Simulation summary

When Sr₂PbSnO₆ (P2₁/c, monoclinic) is calculated with HSE06, the calculated Eg is 2.30 eV. When Ba₄La₃F₁₇ (P1, triclinic) is calculated with r2SCAN, the energy above the convex hull is 0.0 meV atom⁻¹, the atomization energy per atom is 5.81 eV/atom and the density ρ is 5.45 g/cm3. We ran rVV10 on a 2D form of nickel dioxide (P6₃mc, hexagonal) (2L) and found that its cleaving energy is 0.46 J/m2. When C₂₈H₂₀CoN₈O₁₂ (C2, monoclinic) is calculated with r²SCAN+rVV10, the average net Bader charge per Co atom is 1.36 e, the average net Bader charge per C atom is 0.32 e, the average net Bader charge per O atom is -0.73 e, the average net Bader charge per N atom is -0.48 e and the average net Bader charge per H atom is 0.11 e.